Computed values

Task: estimate the r2SCAN result for cubic Sn3AuN (Pm-3m).
Answer: volume of the conventional unit cell 103.1 Å³ and number of atoms in the cell 5